| crystal | space group | theory | result |
|---|---|---|---|
| NaLiSrFeN2 | P-4n2, #118 | r2SCAN meta-GGA | volume of the conventional unit cell 201.8 Å³; number of atoms in the cell 12; volume per atom 16.82 Å³ |
| La2CuInSe5 | Cmc21, #36 | r2SCAN+rVV10 | unit cell volume 866.9 Å³; number of atoms in the cell 36; volume per atom 24.08 Å³ |
| Co3Sb | Pm-3m, #221 | PET-OMat-S (machine-learned potential) | volume of the unit cell 50.69 Å³; number of atoms in the cell 4 |
| CsLaZnTe3 | Cmcm | r2SCAN+rVV10 | unit cell volume (24 atoms) 916.6 Å³ |
| Ba2Cr(BO3)2 | C2/m | r2SCAN+U | unit cell volume (Z = 2) 303.6 Å³ |
| ScAsS | P4/nmm | DFT (PBEsol) | unit cell volume 105.7 Å³; number of atoms in the cell 6 |
| LiMnF4 | P21/c, #14 | SevenNet-l3i5 (machine-learned potential) | cell volume 139.0 Å³; number of atoms in the cell 12 |
| SnCdO2 | P21/m, #11 | SevenNet-0 (machine-learned potential) | conventional cell volume (Z = 2) 138.6 Å³ |
| Ca3Mg2WSi2O12 | I41/acd, #142 | r2SCAN meta-GGA | conventional cell volume 1856 Å³; number of atoms in the cell 160 |
| In2F3 | P21/c, #14 | r2SCAN meta-GGA | volume of the unit cell (Z = 4) 383.4 Å³ |
| Sn5SSe2Te2 | R-3m, #166 | PET-OMat-S (machine-learned potential) | cell volume (hexagonal axes) 872.2 Å³; number of formula units Z 3 |
| ZnAlN | P3m1, #156 | r2SCAN meta-GGA | unit cell volume 151.9 Å³; number of formula units Z 4; volume per atom 12.66 Å³ |
| Ti2Cu3Al | Cmmm, #65 | r2SCAN meta-GGA | unit cell volume (Z = 2) 166.2 Å³; volume per atom 13.85 Å³ |
| W4Te5Se3 | Cm, #8 | rVV10 | cell volume V (24 atoms) 594.0 Å³ |
| Ag4AlGa | P321, #150 | HSE06 hybrid DFT | unit cell volume (18 atoms) 304.2 Å³ |
| AgSiSb | R3m | PET-OMat-S (machine-learned potential) | cell volume (hexagonal axes) 265.4 Å³; number of atoms in the cell 9 |